{"formula": "monoclinic MnBr4", "sg": "No. 13", "xc": "r2SCAN+U+rVV10", "unit cell volume [Å³]": 272.5, "number of formula units Z": 2, "volume per atom [Å³]": 27.25}
{"formula": "monoclinic RuOF2", "sg": "No. 14", "xc": "DFT (r2SCAN)", "conventional cell volume (Z = 4) [Å³]": 206.1}
{"formula": "monoclinic Rb4RhO4", "sg": "No. 12", "xc": "DFT (PBEsol)", "unit cell volume [Å³]": 374.7, "number of formula units Z": 2}
{"formula": "orthorhombic Mo4Pd", "sg": "No. 69", "xc": "DFT (PBEsol)", "unit cell volume [Å³]": 302.6, "number of formula units Z": 4}
{"formula": "tetragonal WSe2O", "sg": "No. 123", "xc": "PET-OMAD-S (machine-learned potential)", "conventional cell volume (4 atoms) [Å³]": 91.49}
{"formula": "monoclinic POCl2F", "sg": "No. 12", "xc": "r2SCAN+rVV10", "unit-cell volume (Z = 4) [Å³]": 430.6, "volume per atom [Å³]": 21.53}
{"formula": "beta-TaRu", "xc": "DFT (r2SCAN)", "cell volume V [Å³]": 31.53, "number of atoms in the cell": 2}
{"formula": "tetragonal MoPt4", "sg": "No. 139", "xc": "EAM (force field)", "volume of the unit cell [Å³]": 152.2, "number of atoms in the cell": 10}
{"formula": "Cu2MgSiSe2S2", "sg": "C2", "xc": "DFT (r2SCAN)", "volume of the unit cell [Å³]": 322.9, "number of atoms in the cell": 16, "volume per atom [Å³]": 20.18}
{"formula": "tetragonal Mn3Sb2", "sg": "No. 132", "xc": "DFT (r2SCAN)", "volume of the unit cell (Z = 2) [Å³]": 250.2}
{"formula": "cubic CsAlSe2", "sg": "No. 227", "xc": "DFT (PBEsol)", "conventional cell volume (32 atoms) [Å³]": 1221, "volume per atom [Å³]": 38.15}
{"formula": "monoclinic W4S4Te3Se", "sg": "No. 8", "xc": "PET-MAD-S 1.6+D3(BJ) (machine-learned potential)", "unit cell volume [Å³]": 501.6, "number of formula units Z": 2, "volume per atom [Å³]": 20.90}
{"formula": "cubic OsIr7Al8", "sg": "No. 221", "xc": "DFT (PBEsol)", "unit cell volume [Å³]": 213.3, "number of atoms in the cell": 16}
{"formula": "orthorhombic K3CoO2(O2)", "sg": "No. 51", "xc": "r2SCAN+U", "conventional cell volume (Z = 2) [Å³]": 310.7}
{"formula": "orthorhombic WNb", "sg": "No. 35", "xc": "PET-OMat-S (machine-learned potential)", "cell volume V (Z = 8) [Å³]": 273.8}
{"formula": "cubic Ca6BiSbN2", "sg": "No. 225", "xc": "DFT (r2SCAN)", "conventional cell volume [Å³]": 921.7, "number of atoms in the cell": 40, "volume per atom [Å³]": 23.04}
{"formula": "Co7In", "sg": "Fm-3m", "xc": "DFT (r2SCAN)", "volume of the conventional unit cell [Å³]": 386.8, "number of formula units Z": 4}
{"formula": "rhombohedral Ag3I2Cl", "sg": "No. 160", "xc": "r2SCAN+D4", "unit cell volume (hexagonal axes, Z = 3) [Å³]": 508.1}
{"formula": "monoclinic LiAsBr4", "sg": "No. 12", "xc": "MACE-MPA-0+D3(BJ) (machine-learned potential)", "cell volume V [Å³]": 319.6, "number of atoms in the cell": 12}
{"formula": "orthorhombic BeCd4Te5", "sg": "No. 44", "xc": "hybrid DFT (HSE06)", "unit cell volume (Z = 2) [Å³]": 647.1, "volume per atom [Å³]": 32.35}
{"formula": "cubic BaInO3", "sg": "No. 221", "xc": "DFT (r2SCAN)", "unit cell volume (Z = 1) [Å³]": 75.70}
{"formula": "monoclinic Ba2Fe2Ge2N", "sg": "No. 12", "xc": "DFT (r2SCAN)", "unit cell volume (Z = 2) [Å³]": 313.3, "volume per atom [Å³]": 22.38}
{"formula": "monoclinic K2Ga4O7", "sg": "No. 14", "xc": "r2SCAN+rVV10", "cell volume V [Å³]": 355.2, "number of formula units Z": 2}
{"formula": "tetragonal Ca2La4Sn2ON", "sg": "No. 139", "xc": "PET-OMat-S (machine-learned potential)", "cell volume (20 atoms) [Å³]": 508.2}